Q: What does DFT (r2SCAN) give for CrMnPd₁₄ (space group No. 123)?
A: The energy above hull is 2 meV/atom, the cohesive energy is 4.15 eV/atom, the states at Fermi level is 1.17 per eV per atom, the unenhanced Sommerfeld coefficient is 44.2 mJ/(mol K²) and the density is 11.16 g/cm³.

Task: estimate the DFT (r2SCAN) result for TaCoB3 (space group Cmcm).
Answer: energy above hull 25 meV/atom, cohesive energy 6.80 eV/atom, states at Fermi level 0.24 per eV per atom, unenhanced Sommerfeld coefficient 2.80 mJ/(mol K²), density 10.52 g/cm³ and formation energy with spin-orbit coupling -0.542 eV/atom

Task: estimate the DFT (r2SCAN) result for V₂FeNi₅ (space group No. 55).
Answer: energy above hull 51 meV/atom, cohesive energy 4.81 eV/atom, states at Fermi level 0.66 per eV per atom, unenhanced Sommerfeld coefficient 12.40 mJ/(mol K²) and density 8.42 g/cm³

Task: estimate the DFT (r2SCAN) result for Co₃InC (space group No. 221).
Answer: energy above hull 98 meV/atom, cohesive energy 4.74 eV/atom, states at Fermi level 0.36 per eV per atom, unenhanced Sommerfeld coefficient 4.30 mJ/(mol K²) and density 9.00 g/cm³